Simulation summary

At the DFT-r2SCAN level, C2Hf3In MAX phase shows a cell volume V of 190.8 Å³ and a number of formula units Z of 2.
According to DFT-PBEsol, As2Ba3Bi (P-62m) has a unit cell volume (12 atoms) of 458.5 Å³.
At the DFT-r2SCAN level, KNaO3Si (C2/m) shows a unit cell volume of 376.1 Å³ and a number of atoms in the cell of 24.
At the vdW-DF2 level, SSeZr (P3m1) shows a conventional cell volume (Z = 2) of 163.2 Å³.
According to DFT-PBEsol, D022 NbNi3 has a volume of the unit cell (8 atoms) of 95.32 Å³ and a volume per atom of 11.91 Å³.
According to DFT (LDA), C2LiS2 (C2/m) has a unit-cell volume (20 atoms) of 332.2 Å³.
According to DFT-PBE, Zr4Co2In5 (P2/m) has a conventional cell volume of 227.5 Å³ and a number of atoms in the cell of 11.
According to DFT-PBEsol, Ca4Pd (Pm-3m) has a unit cell volume of 176.9 Å³ and a number of atoms in the cell of 5.
According to PET-MAD-S 1.6 (machine-learned potential), As4Cu3ReV4 (I4mm) has a volume of the conventional unit cell of 344.0 Å³ and a number of formula units Z of 2.
According to DFT-PBEsol, AuMg3Rh4 (I4/mmm) has a unit cell volume (Z = 4) of 471.6 Å³ and a volume per atom of 14.74 Å³.
At the DFT-r2SCAN level, L10 PtZn (P4/mmm) shows a cell volume V of 28.47 Å³ and a number of formula units Z of 1.
According to MACE-MPA-0 (machine-learned potential), Rb4Pd2Se3S (Cm) has a cell volume (20 atoms) of 596.2 Å³ and a volume per atom of 29.81 Å³.